We ran r2SCAN on Bi12RuO20 in R3 and found that its volume of the unit cell (hexagonal axes) is 1623 Å³ and its number of formula units Z is 3.

When CdBiS<sub>2</sub>Cl in Pnma, orthorhombic is calculated with PBE, the volume of the unit cell (20 atoms) is 497.0 Å³.